Computed values

r2SCAN+U shifted to the HSE06 gap predicts that CaMg₁₄FeO₁₆ (Pmmm) has a refractive index at long wavelengths of 1.76, an electronic permittivity of 3.09, a refractive index at 589 nm of 1.78, a birefringence at long wavelengths of 0.014, a birefringence at 589 nm of 0.015 and a Abbe number of 50. HSE06 hybrid DFT gives Rh3ReAs4 (Pm) (+2% biaxial strain in the (001) plane, other dimensions held) a density of states within about 0.2 eV of the Fermi level of 0.405 states/eV per atom, an energy relative to the unstrained cell of 15.97 meV/atom and a mean in-plane stress, positive in tension of 7.887 GPa. r2SCAN+rVV10 gives La₅BiSb₄ (R3̄m) a bulk modulus of 56 GPa. HSE06 hybrid DFT gives La9In5S21 (R3) a theoretical band gap with spin-orbit coupling of 2.83 eV. HSE06 + SOC gives conduction electrons in Sc₂Rh₅SiB₂ (P4/mbm) a highest power factor over relaxation time (300 K) of 2.2 ×10¹⁰ W/(m K² s), a highest power factor over relaxation time (600 K) of 7.9 ×10¹⁰ W/(m K² s) and a highest power factor over relaxation time (900 K) of 16 ×10¹⁰ W/(m K² s). r2SCAN meta-GGA predicts that MgPd₅Al (P4/mmm) has a unscreened plasma energy of free electrons of 5.24 eV, a plasmonic quality −ε1/ε2 at 633 nm of 0.18, a sunlight absorbed by an opaque piece of 39 %, a daylight through a 10 nm film of 26 %, a width of hyperbolic range of 0.00 eV and a mean interband ε2 from 800 to 2500 nm of 25. r2SCAN meta-GGA predicts that the (170) surface of CaPtIn2 (Cmcm) has a surface energy of 0.88 J/m². r2SCAN meta-GGA gives NaCuP₂O₇ (Cc) a formation energy of -1.95 eV per atom. AM05 predicts that PdInSn (P63mc) has a volume of 21.8 Å³ per atom. HSE06 hybrid DFT gives a substitutional fluorine impurity at the oxygen site in Zn₂SiO₄-III (8d site (0.16, 0.55, 0.8)) a transition level above valence band (+1/0) of 4.58 eV, a transition level below conduction band (+1/0) of 0.12 eV, a transition level above valence band (0/-1) of 4.64 eV and a transition level below conduction band (0/-1) of 0.07 eV. r2SCAN meta-GGA predicts that GdMgZn₂ (Fm3̄m) has a permittivity at 633 nm (ε1) of 1.9 and a permittivity at 633 nm (ε2) of 21. r2SCAN+rVV10 gives Cs₂BiSb₂ (Fmmm) a field gradient Vzz (Bi) of -73.5 ×10²¹ V/m², a field gradient's asymmetry (Bi) of 0.25, a quadrupole coupling size (Bi) of 750 MHz, a highest NQR line (Bi) of 124 MHz, a field gradient Vzz (Sb) of -29.6 ×10²¹ V/m² and a field gradient's asymmetry (Sb) of 0.48. r2SCAN+DMFT at 600 K with a fixed double counting predicts that Ta4Mn5CoAl2 (C2/m) (double counting: fixed, kelvin: 600) has a magnetic ions' share of the states at the poorer edge of the gap by DMFT, taken as 0 if there is no gap or a wide band sets it of 0.00 %. r2SCAN meta-GGA gives Na₂DyMoO₄(PO₄) (Ibca) a quadrupole coupling size (Mo) of 2.64 MHz, a highest NQR line (Mo) of 0.739 MHz, a field gradient Vzz (P) of 1.40 ×10²¹ V/m² and a field gradient's asymmetry (P) of 0.14. HSE06 hybrid DFT predicts that a substitutional carbon impurity at the aluminum site next to a hydrogen interstitial in alpha-Al₂O₃ has a metastable transition level above valence band (+1/0) of 2.32 eV, a metastable transition level below conduction band (+1/0) of 5.79 eV, a metastable transition level above valence band (0/-1) of 5.68 eV and a metastable transition level below conduction band (0/-1) of 2.42 eV. r2SCAN meta-GGA predicts that Mn₆GaGe (P6̄m2) has a log moment slope with log volume of 1.20 and a hydrostatic bulk modulus of 63.9 GPa. r2SCAN+rVV10 with HSE06 band edges predicts that trigonal MgBr₂(0001) grown on orthorhombic Ta₃N₅(001) has a valence offset (film less substrate) of -3.18 eV and a conduction offset (film less substrate) of 0.0430 eV. r2SCAN meta-GGA gives Cs₂NpO₂F₄ (C2/m) an energy above hull of 0.0 meV/atom, a cohesive energy of 4.91 eV/atom, a density of 5.56 g/cm³ and a formation energy with spin-orbit coupling of -3.271 eV/atom. r2SCAN+rVV10 gives Mo₂RhCo (P4/mmm) a density of states within about 0.2 eV of the Fermi level of 0.519 states/eV per atom and a mean Fermi velocity of 6.300 10⁵ m/s. MACE-MPA-0+D3(BJ) (machine-learned potential) gives InGaP₂ (P3m1) (m/n superlattice, m = 3, n = 3) a shear modulus (Hill average) of 33.30 GPa, a Young's modulus (Hill average) of 86.84 GPa, a Poisson's ratio (Hill average) of 0.304, a Vickers hardness (empirical estimate) of 5.028 GPa, a longitudinal speed of sound in a polycrystal of 5.169 km/s and a transverse speed of sound in a polycrystal of 2.744 km/s. r2SCAN meta-GGA predicts that Ir₅BeGa₄ (P4/mmm) has a resistivity times mean free path along worst axis of 27.1 ×10⁻¹⁶ Ω m². r2SCAN+rVV10 predicts that RbAgPaTe₃ (P2₁/m) has a field gradient Vzz (Rb) of -0.83 ×10²¹ V/m², a field gradient's asymmetry (Rb) of 0.51, a quadrupole coupling size (Rb) of 2.67 MHz, a highest NQR line (Rb) of 1.39 MHz, a field gradient Vzz (Ag) of 2.43 ×10²¹ V/m² and a field gradient's asymmetry (Ag) of 0.44. r2SCAN with HSE06 band edges gives a calcium-on-indium antisite in CaIn₂S₄ (Cccm) (at the defect's most favorable μ limit) a formation energy with Fermi level in mid gap of 1.05 eV. r2SCAN meta-GGA predicts that AcInO₃ (Pnma) has a nearest neighbours (In–O) of 2.17 Å and a nearest neighbours (Ac–O) of 2.49 Å.